DFT results

r2SCAN+rVV10 run on amorphous Ge32Sn11Se29Te28 (remark: a learned potential made the glass) finished: vibrational entropy (300 K) = 5.33 k_B per atom, E_ZPE = 22.5 meV per atom
r2SCAN+rVV10 run on glassy As–Te (19 at.% As and 81 at.% Te) (remark: a learned potential made the glass) finished: vibrational entropy (300 K) = 6.04 k_B per atom, E_ZPE = 17.8 meV per atom
r2SCAN+rVV10 run on amorphous As40Te34Se26 (remark: a learned potential made the glass) finished: vibrational entropy (300 K) = 5.40 k_B per atom, E_ZPE = 22.9 meV per atom
r2SCAN+rVV10 run on glassy Si0.114B0.886:H (12 at.% H, ρ = 2.146 g/cm³) (remark: a learned potential made the glass) finished: vibrational entropy (300 K) = 0.989 k_B per atom, E_ZPE = 130 meV per atom